Formula, Symmetry, Functional, Result
Ga4AgBa2Ge3, P-4m2, r²SCAN, unscreened plasma energy of free electrons 3.60 eV; least unscreened plasma energy over polarisations 1.50 eV; lowest plasmon 12.17 eV; plasmonic quality −ε1/ε2 at 633 nm 0.08; sunlight absorbed by an opaque piece 40 %; daylight through a 10 nm film 22 %
GaLaSi2, P-3m1, r²SCAN, unscreened plasma energy of free electrons 3.84 eV; least unscreened plasma energy over polarisations 2.13 eV; lowest plasmon 14.33 eV; plasmonic quality −ε1/ε2 at 633 nm 0.00; sunlight absorbed by an opaque piece 44 %; daylight through a 10 nm film 27 %
Y6As3TeS2, C2/m, r²SCAN, unscreened plasma energy of free electrons 4.14 eV; least unscreened plasma energy over polarisations 3.64 eV; lowest plasmon 1.67 eV; width of clear window above plasmon 0.31 eV; sunlight absorbed by an opaque piece 53 %; daylight through a 10 nm film 72 %
Nb3AsSe3, P63/m, r²SCAN, unscreened plasma energy of free electrons 1.87 eV; least unscreened plasma energy over polarisations 1.46 eV; lowest plasmon 20.24 eV; sunlight absorbed by an opaque piece 57 %; daylight through a 10 nm film 36 %; width of hyperbolic range 0.00 eV
Y4NSe2S, P2/m, r²SCAN, unscreened plasma energy of free electrons 3.21 eV; least unscreened plasma energy over polarisations 2.31 eV; lowest plasmon 16.93 eV; plasmonic quality −ε1/ε2 at 633 nm 0.31; sunlight absorbed by an opaque piece 53 %; daylight through a 10 nm film 59 %
Zr2CuAl5, Pbam, r²SCAN, unscreened plasma energy of free electrons 4.77 eV; least unscreened plasma energy over polarisations 4.70 eV; lowest plasmon 16.53 eV; sunlight absorbed by an opaque piece 46 %; daylight through a 10 nm film 21 %; width of hyperbolic range 0.00 eV
Al2AuCo, P4/mmm, r²SCAN, unscreened plasma energy of free electrons 5.78 eV; least unscreened plasma energy over polarisations 3.64 eV; lowest plasmon 18.61 eV; plasmonic quality −ε1/ε2 at 633 nm 0.06; sunlight absorbed by an opaque piece 40 %; daylight through a 10 nm film 25 %
CaPd4Sn6, I-42m, r²SCAN, unscreened plasma energy of free electrons 3.88 eV; least unscreened plasma energy over polarisations 3.09 eV; lowest plasmon 12.74 eV; plasmonic quality −ε1/ε2 at 633 nm 0.20; sunlight absorbed by an opaque piece 36 %; daylight through a 10 nm film 25 %
Nb14RhZn, Cmmm, r²SCAN, unscreened plasma energy of free electrons 4.86 eV; least unscreened plasma energy over polarisations 4.12 eV; lowest plasmon 11.79 eV; plasmonic quality −ε1/ε2 at 633 nm 0.38; sunlight absorbed by an opaque piece 31 %; daylight through a 10 nm film 18 %
AgMg4Sr, Pmma, r²SCAN, unscreened plasma energy of free electrons 4.67 eV; least unscreened plasma energy over polarisations 3.36 eV; lowest plasmon 9.40 eV; plasmonic quality −ε1/ε2 at 633 nm 0.89; sunlight absorbed by an opaque piece 24 %; daylight through a 10 nm film 27 %
SnZn2Ba2Si, P-6m2, r²SCAN, unscreened plasma energy of free electrons 2.08 eV; least unscreened plasma energy over polarisations 1.10 eV; lowest plasmon 10.42 eV; sunlight absorbed by an opaque piece 57 %; daylight through a 10 nm film 42 %; width of hyperbolic range 0.00 eV
CuRu4Sc5, P4/mmm, r²SCAN, unscreened plasma energy of free electrons 5.59 eV; least unscreened plasma energy over polarisations 5.41 eV; lowest plasmon 11.35 eV; sunlight absorbed by an opaque piece 42 %; daylight through a 10 nm film 30 %; width of hyperbolic range 0.00 eV
ZnRh3, Cmmm, r²SCAN, unscreened plasma energy of free electrons 7.02 eV; least unscreened plasma energy over polarisations 6.31 eV; lowest plasmon 22.14 eV; plasmonic quality −ε1/ε2 at 633 nm 1.1; sunlight absorbed by an opaque piece 22 %; daylight through a 10 nm film 19 %
Ag2SrAs2, I4/mmm, r²SCAN, unscreened plasma energy of free electrons 3.13 eV; least unscreened plasma energy over polarisations 3.04 eV; lowest plasmon 13.35 eV; plasmonic quality −ε1/ε2 at 633 nm 0.03; sunlight absorbed by an opaque piece 57 %; daylight through a 10 nm film 44 %
In4Rh2YSr, Amm2, r²SCAN, unscreened plasma energy of free electrons 4.14 eV; least unscreened plasma energy over polarisations 3.79 eV; lowest plasmon 12.08 eV; plasmonic quality −ε1/ε2 at 633 nm 0.06; sunlight absorbed by an opaque piece 42 %; daylight through a 10 nm film 31 %
Rh8Eu3B6, Fmmm, r²SCAN, unscreened plasma energy of free electrons 2.62 eV; least unscreened plasma energy over polarisations 2.31 eV; lowest plasmon 13.57 eV; sunlight absorbed by an opaque piece 47 %; daylight through a 10 nm film 28 %; width of hyperbolic range 0.00 eV
Al3Pt4Zr, R-3m, r²SCAN, unscreened plasma energy of free electrons 4.62 eV; least unscreened plasma energy over polarisations 3.95 eV; lowest plasmon 20.24 eV; plasmonic quality −ε1/ε2 at 633 nm 0.28; sunlight absorbed by an opaque piece 38 %; daylight through a 10 nm film 27 %
ordered RuGa0.5Al0.5, P4/mmm, r²SCAN, unscreened plasma energy of free electrons 7.45 eV; least unscreened plasma energy over polarisations 7.34 eV; lowest plasmon 20.11 eV; plasmonic quality −ε1/ε2 at 633 nm 0.63; sunlight absorbed by an opaque piece 33 %; daylight through a 10 nm film 59 %
InZnMg6, P4/mmm, r²SCAN, unscreened plasma energy of free electrons 7.86 eV; lowest plasmon 11.35 eV; plasmonic quality −ε1/ε2 at 633 nm 2.6; sunlight absorbed by an opaque piece 14 %; daylight through a 10 nm film 22 %; width of hyperbolic range 0.00 eV
GaIn2Ag, Amm2, r²SCAN, unscreened plasma energy of free electrons 8.14 eV; least unscreened plasma energy over polarisations 7.53 eV; lowest plasmon 11.41 eV; plasmonic quality −ε1/ε2 at 633 nm 1.4; sunlight absorbed by an opaque piece 17 %; daylight through a 10 nm film 16 %
Zr6CP2, C2/m, r²SCAN, unscreened plasma energy of free electrons 2.95 eV; least unscreened plasma energy over polarisations 2.18 eV; lowest plasmon 18.03 eV; sunlight absorbed by an opaque piece 48 %; daylight through a 10 nm film 26 %; width of hyperbolic range 0.00 eV
Hf2GeN, P63/mmc, r²SCAN, unscreened plasma energy of free electrons 6.12 eV; least unscreened plasma energy over polarisations 4.11 eV; plasmonic quality −ε1/ε2 at 633 nm 0.18; sunlight absorbed by an opaque piece 37 %; daylight through a 10 nm film 25 %; mean interband ε2 from 800 to 2500 nm 31
IrSc3C4, C2/m, r²SCAN, unscreened plasma energy of free electrons 2.14 eV; least unscreened plasma energy over polarisations 1.33 eV; lowest plasmon 14.03 eV; sunlight absorbed by an opaque piece 56 %; daylight through a 10 nm film 31 %; width of hyperbolic range 0.06 eV
Sn3Au4, I-43d, r²SCAN, unscreened plasma energy of free electrons 5.65 eV; lowest plasmon 11.38 eV; plasmonic quality −ε1/ε2 at 633 nm 1.2; sunlight absorbed by an opaque piece 19 %; daylight through a 10 nm film 15 %; mean interband ε2 from 800 to 2500 nm 81